Formula	Space group	Method	Volume per atom [A^3/atom]
Mg3Rh2Cu3	Pmmm, no. 47	r²SCAN	14
FePtNi	C2, no. 5	SevenNet-0 (machine-learned potential)	13